Simulation summary

crystal & symmetry & case & method & remark & result \\
\hline
orthorhombic Ca$_{3}$Al$_{2}$Si$_{2}$ & No. 71 & positive charge carriers (holes) & r²SCAN with spin–orbit coupling & The undoped crystal's own electrons and holes change the coefficient by 10 μV/K or more up to 10²¹ per cm³ at 300 K, up to 10²¹ at 600 K and up to 10²¹ at 900 K, and the second set's often at heavier doping and lower temperature too. Those values, of which some even have their sign reversed, hang on the overlap, and on giving electrons and holes the same relaxation time. r2SCAN can close a real gap. HSE06 gives these bands no gap & S (600 K, doping 1e+18 cm⁻³) -2 μV K⁻¹; S (600 K, doping 1e+19 cm⁻³) -2 μV K⁻¹; S (600 K, doping 1e+20 cm⁻³) -2 μV K⁻¹; S (600 K, doping 1e+21 cm⁻³) -6 μV K⁻¹ \\
cubic Cs$_{2}$NaTlF$_{6}$ & No. 225 & negative charge carriers (e⁻) & HSE06 with spin–orbit coupling & - & S (600 K, doping 1e+18 cm⁻³) -546 μV K⁻¹; S (600 K, doping 1e+19 cm⁻³) -349 μV K⁻¹; S (600 K, doping 1e+20 cm⁻³) -166 μV K⁻¹; S (600 K, doping 1e+21 cm⁻³) -46 μV K⁻¹ \\
monoclinic LaY$_{2}$N$_{3}$ & No. 12 & negative charge carriers (e⁻) & HSE06 with spin–orbit coupling & - & S (600 K, doping 1e+18 cm⁻³) -538 μV K⁻¹; S (600 K, doping 1e+19 cm⁻³) -342 μV K⁻¹; S (600 K, doping 1e+20 cm⁻³) -160 μV K⁻¹; S (600 K, doping 1e+21 cm⁻³) -44 μV K⁻¹ \\
Bi2Sn3Te2S4 & R-3m & electrons & r²SCAN with spin–orbit coupling & The undoped crystal's own electrons and holes change the coefficient by 10 μV/K or more up to 10¹⁹ per cm³ at 300 K, up to 10¹⁹ at 600 K and up to 10²⁰ at 900 K, and the second set's often at heavier doping and lower temperature too. Those values, of which some even have their sign reversed, hang on the gap, and on giving electrons and holes the same relaxation time. r2SCAN usually makes a gap too narrow. HSE06 gives these bands a gap of 0.12 eV & S (600 K, doping 1e+18 cm⁻³) 42 μV K⁻¹; S (600 K, doping 1e+20 cm⁻³) -95 μV K⁻¹ \\
orthorhombic SrCaSi & No. 62 & positive charge carriers (holes) & r²SCAN with spin–orbit coupling & The undoped crystal's own electrons and holes change the coefficient by 10 μV/K or more up to 10¹⁸ per cm³ at 600 K and up to 10¹⁹ at 900 K, and the second set's often at heavier doping and lower temperature too. Those values, of which some even have their sign reversed, hang on the gap, and on giving electrons and holes the same relaxation time. r2SCAN usually makes a gap too narrow & S (600 K, doping 1e+18 cm⁻³) 633 μV K⁻¹; S (600 K, doping 1e+19 cm⁻³) 473 μV K⁻¹; S (600 K, doping 1e+20 cm⁻³) 278 μV K⁻¹; S (600 K, doping 1e+21 cm⁻³) 108 μV K⁻¹ \\
double perovskite Ca$_{2}$TiSiO$_{6}$ & - & negative charge carriers (e⁻) & r²SCAN with spin–orbit coupling & - & S (600 K, doping 1e+18 cm⁻³) -769 μV K⁻¹; S (600 K, doping 1e+19 cm⁻³) -571 μV K⁻¹; S (600 K, doping 1e+20 cm⁻³) -374 μV K⁻¹; S (600 K, doping 1e+21 cm⁻³) -189 μV K⁻¹ \\
pyroxene-type BiGaO$_{3}$ & - & negative charge carriers (e⁻) & HSE06 with spin–orbit coupling & - & S (600 K, doping 1e+18 cm⁻³) -461 μV K⁻¹; S (600 K, doping 1e+19 cm⁻³) -267 μV K⁻¹; S (600 K, doping 1e+20 cm⁻³) -103 μV K⁻¹ \\
monoclinic yttrium diselenide (YSe$_{2}$) & No. 14 & positive charge carriers (holes) & r²SCAN with spin–orbit coupling & The undoped crystal's own electrons and holes change the coefficient by 10 μV/K or more up to 10¹⁹ per cm³ at 600 K and up to 10¹⁹ at 900 K, and the second set's often at heavier doping and lower temperature too. Those values hang on the gap, and on giving electrons and holes the same relaxation time. r2SCAN usually makes a gap too narrow. HSE06 gives these bands a gap of 0.54 eV & S (600 K, doping 1e+18 cm⁻³) 264 μV K⁻¹; S (600 K, doping 1e+19 cm⁻³) 358 μV K⁻¹; S (600 K, doping 1e+20 cm⁻³) 206 μV K⁻¹; S (600 K, doping 1e+21 cm⁻³) 40 μV K⁻¹ \\